DFT results

At the r²SCAN level, ordered Ba0.5Sr0.5NiP [No. 164] shows a spectral reflectance R(λ) at 450 nm of 25 %, a spectral reflectance R(λ) at 550 nm of 51 %, a spectral reflectance R(λ) at 633 nm of 52 % and a spectral reflectance R(λ) at 650 nm of 51 %.
At the r²SCAN level, NiAl [R-3] shows a spectral reflectance R(λ) at 450 nm of 47 %, a spectral reflectance R(λ) at 550 nm of 46 %, a spectral reflectance R(λ) at 633 nm of 48 % and a spectral reflectance R(λ) at 650 nm of 50 %.
According to r²SCAN, Y3ZrP4 [No. 65] has a spectral reflectance R(λ) at 450 nm of 39 %, a spectral reflectance R(λ) at 550 nm of 38 %, a spectral reflectance R(λ) at 633 nm of 35 % and a spectral reflectance R(λ) at 650 nm of 34 %.
At the r²SCAN level, MnZn2Al [P4/mmm] shows a spectral reflectance R(λ) at 450 nm of 50 %, a spectral reflectance R(λ) at 550 nm of 57 %, a spectral reflectance R(λ) at 633 nm of 57 % and a spectral reflectance R(λ) at 650 nm of 58 %.
According to r²SCAN, ScHf4Al [No. 12] has a spectral reflectance R(λ) at 450 nm of 53 %, a spectral reflectance R(λ) at 550 nm of 56 %, a spectral reflectance R(λ) at 633 nm of 58 % and a spectral reflectance R(λ) at 650 nm of 58 %.
At the r²SCAN level, CoIrCuGe [No. 216] shows a spectral reflectance R(λ) at 450 nm of 49 %, a spectral reflectance R(λ) at 550 nm of 55 %, a spectral reflectance R(λ) at 633 nm of 53 % and a spectral reflectance R(λ) at 650 nm of 55 %.
According to r²SCAN, Pt4AuP [No. 15] has a spectral reflectance R(λ) at 450 nm of 49 %, a spectral reflectance R(λ) at 550 nm of 52 %, a spectral reflectance R(λ) at 633 nm of 54 % and a spectral reflectance R(λ) at 650 nm of 54 %.
At the r²SCAN level, LaAgSi2 [No. 63] shows a spectral reflectance R(λ) at 450 nm of 52 %, a spectral reflectance R(λ) at 550 nm of 47 %, a spectral reflectance R(λ) at 633 nm of 49 % and a spectral reflectance R(λ) at 650 nm of 50 %.
According to r2SCAN+rVV10, Na3PTe4 [No. 217] has a spectral reflectance R(λ) at 450 nm of 32 %, a spectral reflectance R(λ) at 550 nm of 30 %, a spectral reflectance R(λ) at 633 nm of 29 % and a spectral reflectance R(λ) at 650 nm of 29 %.
According to r²SCAN, Ca2Ni3Sn2 [No. 51] has a spectral reflectance R(λ) at 450 nm of 48 %, a spectral reflectance R(λ) at 550 nm of 53 %, a spectral reflectance R(λ) at 633 nm of 54 % and a spectral reflectance R(λ) at 650 nm of 55 %.
At the r²SCAN level, ReIr3 [No. 194] shows a spectral reflectance R(λ) at 450 nm of 62 %, a spectral reflectance R(λ) at 550 nm of 58 %, a spectral reflectance R(λ) at 633 nm of 56 % and a spectral reflectance R(λ) at 650 nm of 56 %.
According to r²SCAN, CaMnB4 [No. 65] has a spectral reflectance R(λ) at 450 nm of 44 %, a spectral reflectance R(λ) at 550 nm of 50 %, a spectral reflectance R(λ) at 633 nm of 49 % and a spectral reflectance R(λ) at 650 nm of 48 %.
According to r2SCAN+U, Cu6CoO8 [No. 225] has a spectral reflectance R(λ) at 450 nm of 26 %, a spectral reflectance R(λ) at 550 nm of 23 %, a spectral reflectance R(λ) at 633 nm of 15 % and a spectral reflectance R(λ) at 650 nm of 15 %.
According to r²SCAN, TaRu2Pt [No. 123] has a spectral reflectance R(λ) at 450 nm of 63 %, a spectral reflectance R(λ) at 550 nm of 61 %, a spectral reflectance R(λ) at 633 nm of 58 % and a spectral reflectance R(λ) at 650 nm of 57 %.
At the r²SCAN level, Ni3PtO [Pm-3m] shows a spectral reflectance R(λ) at 450 nm of 49 %, a spectral reflectance R(λ) at 550 nm of 57 %, a spectral reflectance R(λ) at 633 nm of 60 % and a spectral reflectance R(λ) at 650 nm of 61 %.
According to r²SCAN, ScRhSi [No. 62] has a spectral reflectance R(λ) at 450 nm of 46 %, a spectral reflectance R(λ) at 550 nm of 50 %, a spectral reflectance R(λ) at 633 nm of 47 % and a spectral reflectance R(λ) at 650 nm of 47 %.
At the r2SCAN+rVV10 level, Sr2CaGaO [No. 123] shows a spectral reflectance R(λ) at 450 nm of 35 %, a spectral reflectance R(λ) at 550 nm of 37 %, a spectral reflectance R(λ) at 633 nm of 36 % and a spectral reflectance R(λ) at 650 nm of 36 %.
According to r²SCAN, BaMg2In2 [No. 129] has a spectral reflectance R(λ) at 450 nm of 54 %, a spectral reflectance R(λ) at 550 nm of 48 %, a spectral reflectance R(λ) at 633 nm of 51 % and a spectral reflectance R(λ) at 650 nm of 50 %.
According to r²SCAN, PtVS2 [R-3m] has a spectral reflectance R(λ) at 450 nm of 48 %, a spectral reflectance R(λ) at 550 nm of 54 %, a spectral reflectance R(λ) at 633 nm of 56 % and a spectral reflectance R(λ) at 650 nm of 56 %.
According to r²SCAN, La2YPd2 [P4/mbm] has a spectral reflectance R(λ) at 450 nm of 50 %, a spectral reflectance R(λ) at 550 nm of 53 %, a spectral reflectance R(λ) at 633 nm of 55 % and a spectral reflectance R(λ) at 650 nm of 56 %.
At the r²SCAN level, Sc3Zn2Si3 [No. 63] shows a spectral reflectance R(λ) at 450 nm of 49 %, a spectral reflectance R(λ) at 550 nm of 52 %, a spectral reflectance R(λ) at 633 nm of 48 % and a spectral reflectance R(λ) at 650 nm of 47 %.
At the r²SCAN level, Y2RuZn [No. 123] shows a spectral reflectance R(λ) at 450 nm of 43 %, a spectral reflectance R(λ) at 550 nm of 53 %, a spectral reflectance R(λ) at 633 nm of 52 % and a spectral reflectance R(λ) at 650 nm of 51 %.
At the r²SCAN level, MgTi2Mo [No. 123] shows a spectral reflectance R(λ) at 450 nm of 50 %, a spectral reflectance R(λ) at 550 nm of 55 %, a spectral reflectance R(λ) at 633 nm of 54 % and a spectral reflectance R(λ) at 650 nm of 54 %.
At the r²SCAN level, ZrTiPdCu [No. 99] shows a spectral reflectance R(λ) at 450 nm of 54 %, a spectral reflectance R(λ) at 550 nm of 62 %, a spectral reflectance R(λ) at 633 nm of 55 % and a spectral reflectance R(λ) at 650 nm of 55 %.
According to r²SCAN, Ir2CuZn8 [No. 71] has a spectral reflectance R(λ) at 450 nm of 56 %, a spectral reflectance R(λ) at 550 nm of 58 %, a spectral reflectance R(λ) at 633 nm of 62 % and a spectral reflectance R(λ) at 650 nm of 63 %.
According to r²SCAN, Y3Ir2Ge4 [No. 12] has a spectral reflectance R(λ) at 450 nm of 45 %, a spectral reflectance R(λ) at 550 nm of 48 %, a spectral reflectance R(λ) at 633 nm of 48 % and a spectral reflectance R(λ) at 650 nm of 48 %.
At the r²SCAN level, LaNi6Ga6 [No. 71] shows a spectral reflectance R(λ) at 450 nm of 47 %, a spectral reflectance R(λ) at 550 nm of 50 %, a spectral reflectance R(λ) at 633 nm of 57 % and a spectral reflectance R(λ) at 650 nm of 59 %.
According to r²SCAN, ScAg2In [No. 194] has a spectral reflectance R(λ) at 450 nm of 48 %, a spectral reflectance R(λ) at 550 nm of 51 %, a spectral reflectance R(λ) at 633 nm of 50 % and a spectral reflectance R(λ) at 650 nm of 50 %.
At the r²SCAN level, CuAuO2 [I4122] shows a spectral reflectance R(λ) at 450 nm of 27 %, a spectral reflectance R(λ) at 550 nm of 22 %, a spectral reflectance R(λ) at 633 nm of 14 % and a spectral reflectance R(λ) at 650 nm of 13 %.
At the r²SCAN level, LaY2ScO [P4/mmm] shows a spectral reflectance R(λ) at 450 nm of 54 %, a spectral reflectance R(λ) at 550 nm of 55 %, a spectral reflectance R(λ) at 633 nm of 57 % and a spectral reflectance R(λ) at 650 nm of 58 %.
At the r²SCAN level, LaScMg4 [F-43m] shows a spectral reflectance R(λ) at 450 nm of 61 %, a spectral reflectance R(λ) at 550 nm of 60 %, a spectral reflectance R(λ) at 633 nm of 58 % and a spectral reflectance R(λ) at 650 nm of 57 %.
According to r²SCAN, Y3Pt2Ga7 [No. 65] has a spectral reflectance R(λ) at 450 nm of 53 %, a spectral reflectance R(λ) at 550 nm of 58 %, a spectral reflectance R(λ) at 633 nm of 61 % and a spectral reflectance R(λ) at 650 nm of 62 %.